First-principles data

With r²SCAN, we obtain for MnRb₄Se₃ [Cc] a mass density of 3.05 g/cm^3, a decomposition energy (negative if stable) of 145 meV per atom and an energy of cohesion of 2.86 eV/atom.

With r²SCAN, we obtain for CuHg₂Ti [F4̄3m] a mass density of 12.19 g/cm^3, a decomposition energy (negative if stable) of 233 meV per atom, an energy of cohesion of 2.22 eV/atom and a density of states at the Fermi level of 0.40 per eV per atom.

With r²SCAN, we obtain for H₃KMg [Pm3̄m] a mass density of 1.73 g/cm^3, a decomposition energy (negative if stable) of -17 meV per atom and an energy of cohesion of 2.27 eV/atom.

Calculations on C₄FeY₂ [Ibam] with r2SCAN+rVV10 yield a mass density of 5.23 g/cm^3, a decomposition energy (negative if stable) of 1 meV per atom, an energy of cohesion of 6.72 eV/atom and a density of states at the Fermi level of 0.07 per eV per atom.

With PBEsol, we obtain for KO₂Y [R3̄m] a mass density of 4.219 g/cm^3, a mean distance to the closest neighbouring atom of 2.411 Å, a cell length a of 3.437 Å, a c-axis lattice parameter of 18.46 Å and a mean bond length between the O site and its 3 nearest neighbours of 2.292 Å. When it is measured, a = 3.47, c = 18.6 Å (α-NaFeO2 type).

With r²SCAN, we obtain for MgSnZn [F4̄3m] a mass density of 5.34 g/cm^3, a decomposition energy (negative if stable) of 23 meV per atom, an energy of cohesion of 2.27 eV/atom and a density of states at the Fermi level of 0.19 per eV per atom.

With r²SCAN, we obtain for As₂CaCu₂Mg [P3̄m1] a mass density of 5.22 g/cm^3, a decomposition energy (negative if stable) of 44 meV per atom and an energy of cohesion of 3.56 eV/atom.

Calculations on GaNbTc₂ [Fm3̄m] with r²SCAN yield a mass density of 9.88 g/cm^3, a decomposition energy (negative if stable) of 59 meV per atom, an energy of cohesion of 5.73 eV/atom and a density of states at the Fermi level of 0.83 per eV per atom.